Simulation summary

At the r2SCAN+rVV10 level, zirconium ditelluride (0001) (P-3m1) grown on dysprosium dihydride (111) (Fm-3m) shows an ideal work of separation (W_sep) of 0.95 J m-2, a closest atomic contact across the interface of 2.81 Å and a work function of ZrTe2 minus that of DyH2 of 2.16 eV.